Compound & Space group & Case & Theory & Result \\
\hline
B1 C1 Fe1 Sc1 & P4/nmm & - & PBEsol+DMFT & electronic specific-heat coefficient γ 21.960 mJ/(mol K²) \\
Al5 Co1 Sc1 & P4/mmm & - & r2SCAN meta-GGA & constant-volume heat capacity at 50 K 14.7 J/(mol K); constant-volume heat capacity at 100 K 66.5 J/(mol K); constant-volume heat capacity at 200 K 130.2 J/(mol K); constant-volume heat capacity at 298 K 151.9 J/(mol K); constant-volume heat capacity at 600 K 168.7 J/(mol K); constant-volume heat capacity at 1000 K 172.2 J/(mol K) \\
RuPtNi2Al2 & P4mm & (110) surface, 3.9 Å film & PBEsol+DMFT & electronic specific-heat coefficient γ 9.786 mJ/(mol K²) \\
Cd1 Co2 Pt8 Zn1 & I4/mmm & - & PBEsol+DMFT & electronic specific-heat coefficient γ 187.9 mJ/(mol K²) \\
B1 Cs1 F4 & Pnma & - & r2SCAN+rVV10, harmonic & upper-to-lower edge frequency ratio of the lowest phonon band gap (r2SCAN, 1 if no gap) 2.24; r2SCAN zero-point vibrational energy 71.9 meV per atom; r²SCAN-calculated S_vib at 298 K 172.2 J/(mol K) \\
MgHgTe2 & I-42d & - & first-order quasi-harmonic phonons in HSE06 (with r2SCAN's k-mesh correction) & orientationally averaged CLTE at T = 300 K calculated with HSE06 6.8 ppm/°C; average linear CTE (300–1000 K, HSE06) 7.2 ppm/°C; average Grüneisen parameter at 300 K (HSE06) 0.67; (∂P/∂T)_V at 300 K (HSE06) 0.77 MPa/K; K_R (300 K, HSE06) 37.6 GPa; constant-pressure heat capacity C_p at 300 K (HSE06) 96.4 J/(mol K) \\
Y3AsS2 & P-3m1 & - & r2SCAN meta-GGA & E above hull 9 meV per atom; cohesive energy 5.65 eV atom⁻¹; D(E_F) 0.35 per eV per atom; unenhanced Sommerfeld coefficient γ 4.98 mJ/(mol K²); density 5.04 g/cc \\
Ag2 Al1 Mn1 Se4 & I-4 & - & r2SCAN+rVV10 & vibrational entropy S_vib at T = 50 K 64.0 J/(mol K); vibrational entropy S_vib at T = 100 K 139.2 J/(mol K); vibrational entropy S_vib at T = 200 K 248.8 J/(mol K); vibrational entropy S_vib at T = 298 K 322.4 J/(mol K); vibrational entropy S_vib at T = 600 K 456.8 J/(mol K); vibrational entropy S_vib at T = 1000 K 558.4 J/(mol K) \\
Ag2 Ba2 Hf1 Se5 & C2/m & - & r2SCAN+rVV10, harmonic, at constant volume & r²SCAN-calculated harmonic lattice heat capacity C_v at 298 K 243 J/(mol K) \\
Am1 Eu1 O8 V2 & I-4m2 & - & r2SCAN meta-GGA & E above hull 0.0 meV per atom; cohesive energy 6.05 eV atom⁻¹; D(E_F) 0.78 per eV per atom; unenhanced Sommerfeld coefficient γ 22.0 mJ/(mol K²); density 6.13 g/cc; E_form (SOC) -3.035 eV atom⁻¹ \\
Mg1 Na1 O6 W1 Y1 & P21 & - & r2SCAN meta-GGA & constant-volume heat capacity at 50 K 25 J/(mol K); constant-volume heat capacity at 100 K 76 J/(mol K); constant-volume heat capacity at 200 K 151 J/(mol K); constant-volume heat capacity at 298 K 191 J/(mol K); constant-volume heat capacity at 600 K 231 J/(mol K); constant-volume heat capacity at 1000 K 242 J/(mol K) \\
Ni2SnSb & Pbcm & - & PBEsol+DMFT & electronic specific-heat coefficient γ 6.580 mJ/(mol K²) \\
Ga2 Mg1 Ru1 & Cmcm & - & r2SCAN meta-GGA & E above hull 72 meV per atom; cohesive energy 3.72 eV atom⁻¹; D(E_F) 0.28 per eV per atom; unenhanced Sommerfeld coefficient γ 2.64 mJ/(mol K²); density 6.81 g/cc \\
Ba4 Bi3 K1 O1 & I4/mcm & - & r2SCAN+rVV10 & vibrational entropy S_vib at T = 50 K 96.3 J/(mol K); vibrational entropy S_vib at T = 100 K 208.8 J/(mol K); vibrational entropy S_vib at T = 200 K 347.4 J/(mol K); vibrational entropy S_vib at T = 298 K 433.8 J/(mol K); vibrational entropy S_vib at T = 600 K 587.7 J/(mol K); vibrational entropy S_vib at T = 1000 K 702.0 J/(mol K) \\
CrPt5As & P4/mmm & - & r2SCAN meta-GGA & E above hull 18 meV per atom; cohesive energy 5.28 eV atom⁻¹; D(E_F) 0.80 per eV per atom; unenhanced Sommerfeld coefficient γ 13.23 mJ/(mol K²); density 16.6 g/cc; E_form (SOC) -0.279 eV atom⁻¹ \\
Ge2 S2 Te1 & Cc & - & r2SCAN+rVV10 & constant-volume heat capacity at 50 K 45.5 J/(mol K); constant-volume heat capacity at 100 K 77.0 J/(mol K); constant-volume heat capacity at 200 K 105.5 J/(mol K); constant-volume heat capacity at 298 K 115.0 J/(mol K); constant-volume heat capacity at 600 K 122.0 J/(mol K); constant-volume heat capacity at 1000 K 124.0 J/(mol K) \\
Rh2 Ru1 Sc3 Si3 & Amm2 & - & r2SCAN meta-GGA & E above hull 29 meV per atom; cohesive energy 5.88 eV atom⁻¹; D(E_F) 0.36 per eV per atom; unenhanced Sommerfeld coefficient γ 7.56 mJ/(mol K²); density 6.22 g/cc \\
Co1 O4 Re1 & Cmmm & - & PBEsol+DMFT & electronic specific-heat coefficient γ 7.680 mJ/(mol K²) \\
Co1 Ir1 Si4 & R-3m & - & PBEsol+DMFT & electronic specific-heat coefficient γ 4.782 mJ/(mol K²) \\
Al1 Zn6 & P4/nbm & - & r2SCAN meta-GGA & E above hull 122 meV per atom; cohesive energy 1.65 eV atom⁻¹; D(E_F) 0.23 per eV per atom; unenhanced Sommerfeld coefficient γ 3.85 mJ/(mol K²); density 6.40 g/cc \\
Ag1 In2 Ni1 & P-6m2 & - & PBEsol+DMFT & electronic specific-heat coefficient γ 5.660 mJ/(mol K²) \\
V2WSi6 & C222 & - & PBEsol+DMFT & electronic specific-heat coefficient γ 12.438 mJ/(mol K²) \\
dravite tourmaline NaMg3Al6Si6O18(BO3)3(OH)4 & - & - & r2SCAN meta-GGA & constant-volume heat capacity at 50 K 49 J/(mol K); constant-volume heat capacity at 100 K 216 J/(mol K); constant-volume heat capacity at 200 K 572 J/(mol K); constant-volume heat capacity at 298 K 805 J/(mol K); constant-volume heat capacity at 600 K 1118 J/(mol K); constant-volume heat capacity at 1000 K 1237 J/(mol K) \\
Sc4NiRu2Zn & R-3m & - & r2SCAN meta-GGA & E above hull 26 meV per atom; cohesive energy 4.90 eV atom⁻¹; D(E_F) 0.56 per eV per atom; unenhanced Sommerfeld coefficient γ 10.56 mJ/(mol K²); density 6.35 g/cc \\